First-principles data

GGA-PBEsol gives Ag2Cu7 (Immm) a unit cell volume of 226.7 Å³, a number of atoms in the cell of 18 and a volume per atom of 12.59 Å³.